crystal & symmetry & functional & remark & magnetic moment [Bohr magnetons per atom] \\
\hline
Be₃Cu & I4/mmm, tetragonal & r2SCAN meta-GGA & - & 0.00 \\
Ba₂HfO₆Sn & R-3m, rhombohedral & r2SCAN meta-GGA & - & 0.00 \\
BaNbO₆Pa & P6₃22, hexagonal & r2SCAN meta-GGA & - & 0.00 \\
CSTi₂ MAX phase & - & r2SCAN meta-GGA & - & 0.00 \\
AlSiU & P6/mmm, hexagonal & GGA-PBE & - & 0.00 \\
MgNb₂S₄ & Pm, monoclinic & r2SCAN meta-GGA & - & 0.00 \\
NZnZr₂ & Cmcm, orthorhombic & r2SCAN meta-GGA & - & 0.00 \\
BrCdCl & R3m, rhombohedral & r2SCAN+D4 & - & 0.00 \\
2H-LiNbS2 & P63/mmc & GGA-PBE & - & 0.00 \\
FeH₆K₂Sr & Fm-3m, cubic & GGA-PBE & - & 0.00 \\
GeLu₂MoO₈ & I-4, tetragonal & r2SCAN meta-GGA & - & 0.00 \\
CrPt4AuZn4 & P4mm & GGA-PBE & - & 0.00 \\
Ba₂CeNbO₆ & C2/m, monoclinic & r2SCAN+U & the magnetic order is undecided & 0.10 \\
Br₂GaH₄N & P1, triclinic & r2SCAN meta-GGA & - & 0.00 \\
AgCdCsSe₂ & Cmme, orthorhombic & r2SCAN+rVV10 & - & 0.00 \\
CuFeGe₂Lu & I-4m2, tetragonal & r2SCAN meta-GGA & - & 0.00 \\